Computed values

Calculations on InAlPAs (P3m1) (+1.5% biaxial strain in the (0001) plane) with HSE06@PBE yield a calculated smallest direct gap of 1.853 eV.

With VASP (PBEsol), we obtain for AlP with 47% InP, doped with 10^19.3 cm⁻³ Mg, grown at 720 °C with anion share 0.9 and 10^−1 bar of hydrogen, annealed at 550 °C a log10 of the holes per cm³ of 19.10, a log10 of the solubility per cm³ of 17.62 and a supersaturation of 0.452 eV.

Calculations on orthorhombic Ti2TcO6 (#44) with r2SCAN+U yield a volume of 11.8 Å³ per atom.

With GW (G0W0@PBEsol), we obtain for trigonal In3AlN4 (#156) a calculated smallest direct gap of 0.769 eV.

Calculations on tetragonal Ba2ScHO3 (#107) with DD-r2SCANH with spin-orbit coupling yield a calculated band gap of 5.91 eV.

Calculations on LiB6 (Cmmm) with r²SCAN yield a volume of 7.4 Å³ per atom.

With r2SCAN+rVV10, we obtain for tetragonal NaTlBr4 (#121) a density of 4.33 g/cm³, an energy above competing phases of 54 meV/atom and a cohesive energy of 2.50 eV/atom.

Calculations on PaGa (Cmcm) with r²SCAN yield a net moment of 0.00 μB per atom.